crystal	space group	method	result
HfNi2Cu	I4/mmm	DFT (r2SCAN)	energy above hull 53 meV/atom; cohesive energy 5.23 eV/atom; states at Fermi level 0.39 per eV per atom; unenhanced Sommerfeld coefficient 3.64 mJ/(mol K²); density 11.45 g/cm³; formation energy with spin-orbit coupling -0.349 eV/atom
TiPt2Zn	I4/mmm	DFT (r2SCAN)	energy above hull 0.0 meV/atom; cohesive energy 5.29 eV/atom; states at Fermi level 0.15 per eV per atom; unenhanced Sommerfeld coefficient 1.40 mJ/(mol K²); density 14.26 g/cm³; formation energy with spin-orbit coupling -0.889 eV/atom
niobium vanadium silicide (Nb2VSi2)	P4/mbm	DFT (r2SCAN)	energy above hull 27 meV/atom; cohesive energy 6.05 eV/atom; states at Fermi level 0.40 per eV per atom; unenhanced Sommerfeld coefficient 4.75 mJ/(mol K²); density 6.47 g/cm³
Ag2ZnSn intermetallic	P4/mmm	DFT (r2SCAN)	energy above hull 122 meV/atom; cohesive energy 2.52 eV/atom; states at Fermi level 0.32 per eV per atom; unenhanced Sommerfeld coefficient 2.96 mJ/(mol K²); density 8.79 g/cm³; formation energy with spin-orbit coupling 0.096 eV/atom
Gd4RuCd intermetallic	F-43m	DFT (r2SCAN)	energy above hull 0.0 meV/atom; cohesive energy 4.20 eV/atom; states at Fermi level 0.71 per eV per atom; unenhanced Sommerfeld coefficient 10.08 mJ/(mol K²); density 8.69 g/cm³
Cs2Pa2USe6	C2/m	r²SCAN+rVV10	energy above hull 28 meV/atom; cohesive energy 5.01 eV/atom; states at Fermi level 0.27 per eV per atom; unenhanced Sommerfeld coefficient 6.9 mJ/(mol K²); density 6.05 g/cm³; formation energy with spin-orbit coupling -1.594 eV/atom
Sr2ZnAl7 intermetallic	P-4m2	DFT (r2SCAN)	energy above hull 18 meV/atom; cohesive energy 3.29 eV/atom; states at Fermi level 0.21 per eV per atom; unenhanced Sommerfeld coefficient 5.0 mJ/(mol K²); density 3.27 g/cm³
SmCo2Al8	Pbam	DFT (r2SCAN)	energy above hull 0.0 meV/atom; states at Fermi level 0.36 per eV per atom; unenhanced Sommerfeld coefficient 9.3 mJ/(mol K²); density 4.60 g/cm³